Simulation summary

- CdAgPO4 (space group I-4, tetragonal): DFT (PBEsol) volume 16 Å³ per atom
- ordered BeS0.5Se0.5 (space group I-42d, tetragonal), under 16 GPa pressure: DFT (PBEsol) volume 13 Å³ per atom